{"formula": "RhSr3", "sg": "Cmcm", "xc": "r2SCAN+rVV10", "plasma frequency ω_p [eV]": 2.66, "root-mean-square Fermi velocity [×10⁵ m/s]": 3.90, "resistivity–mean free path product (ρλ) [×10⁻¹⁶ Ω m²]": 28.6, "min. plasma freq. [eV]": 2.33, "Drude plasma energy (maximum over directions) [eV]": 3.12, "figure of merit ρλ along the optimal transport axis [×10⁻¹⁶ Ω m²]": 20.6}